With AK13, we obtain for a neutral native vanadium interstitial in V<sub>2</sub>CrGaO<sub>6</sub> in #146 (40 atoms/cell) a cell spin magnetic moment of 9.002 μB and a largest local magnetic moment (spin contribution) of 2.778 μB. Calculations on a neutral native F interstitial (F<sub>i</sub>) in low-cristobalite beryllium fluoride (48 atoms/cell) with r²SCAN yield a cell spin magnetic moment of 1 μB and a largest local magnetic moment (spin contribution) of 0.325 μB. With HSE06, we obtain for a Fe atom occupying a Cr lattice site (Fe<sub>Cr</sub>) in Hf<sub>2</sub>TiCrN<sub>4</sub> in #119 (1 of 4 replaced) (remark: doubtful) a cell spin magnetic moment of 12.99 μB. With GGA-PBEsol, we obtain for a Li atom occupying a Si lattice site (Li<sub>Si</sub>) in zinc-blende Si<sub>0.5</sub>Ge<sub>0.5</sub> (1 of 27 replaced) (remark: doubtful) a cell spin magnetic moment of 0.243 μB and a largest local magnetic moment (spin contribution) of 0.017 μB. Calculations on a neutral F vacancy (4-fold site) in KLi2F3 in I4/mmm (54-atom cell) with GGA-PBEsol yield a cell spin magnetic moment of 1 μB and a largest local magnetic moment (spin contribution) of 0.019 μB. With BEEF-vdW, we obtain for a Si atom occupying a P lattice site (Si<sub>P</sub>) (site 1 of 2) in Mg<sub>2</sub>Sn<sub>2</sub>P<sub>3</sub>As in #5 (1 of 12 replaced) a cell spin magnetic moment of 0.999 μB and a largest local magnetic moment (spin contribution) of 0.202 μB. Calculations on a neutral Fe vacancy in Ba3ScFe2O9 in P-3m1 (30-atom cell) with HISS yield a cell spin magnetic moment of 12 μB and a largest local magnetic moment (spin contribution) of 2.996 μB. With GGA-PBEsol, we obtain for Mn substituting for Si (site 5 of 8) in Si8Ge5Sn3 in P3m1 (1 in 24) (remark: doubtful: the moment doesn't fit the electron count, so bands are partly filled on this k-mesh) a cell spin magnetic moment of 3.5 μB and a largest local magnetic moment (spin contribution) of 3.128 μB. With r²SCAN, we obtain for an Au atom occupying a Mg lattice site (Au<sub>Mg</sub>) (4-fold site) in tetragonal magnesium orthotitanate (1 of 8 replaced) a cell spin magnetic moment of 1 μB and a largest local magnetic moment (spin contribution) of 0.469 μB. Calculations on a Cd atom occupying a Si lattice site (Cd<sub>Si</sub>) in silica (SiO<sub>2</sub>) in #122 (1 of 16 replaced) with r2SCAN+rVV10 yield a cell spin magnetic moment of 2 μB and a largest local magnetic moment (spin contribution) of 0.321 μB. Calculations on a Sn atom occupying a vanadium lattice site (Sn<sub>V</sub>) in NiVO<sub>4</sub> in #74 (1 of 6 replaced) with EV93 yield a cell spin magnetic moment of 4.992 μB and a largest local magnetic moment (spin contribution) of 0.782 μB. With vdW-DF-C09, we obtain for a neutral Li interstitial defect (Li<sub>i</sub>) in VB<sub>2</sub>F<sub>8</sub> in #12 (33 atoms/cell) a cell spin magnetic moment of 10 μB and a largest local magnetic moment (spin contribution) of 3.134 μB. With r²SCAN, we obtain for In substituting for Si in Zn2SiO4 in I-42d (1 in 4) a cell spin magnetic moment of 1 μB and a largest local magnetic moment (spin contribution) of 0.130 μB. Calculations on a Sb atom occupying a Se lattice site (Sb<sub>Se</sub>) (site 7 of 8) in Mg<sub>3</sub>Cd<sub>2</sub>Zn<sub>3</sub>Se<sub>8</sub> in #6 (1 of 16 replaced) with r²SCAN (remark: doubtful: the moment doesn't fit the electron count, so bands are partly filled on this k-mesh) yield a cell spin magnetic moment of 0.778 μB and a largest local magnetic moment (spin contribution) of 0.277 μB. Calculations on a neutral native Mg interstitial (Mg<sub>i</sub>) in MgMnCr<sub>4</sub>Se<sub>8</sub> in #216 (28 atoms/cell) with GGA-PBEsol (remark: doubtful: the moment doesn't fit the electron count, so bands are partly filled on this k-mesh) yield a cell spin magnetic moment of 33.58 μB and a largest local magnetic moment (spin contribution) of 3.767 μB. With HLE16, we obtain for a neutral As-site vacancy (V<sub>As</sub>) (site 2 of 2) in GaAl<sub>5</sub>As<sub>2</sub>Sb<sub>4</sub> in #156 (48 atoms/cell) (remark: doubtful) a cell spin magnetic moment of 1.004 μB.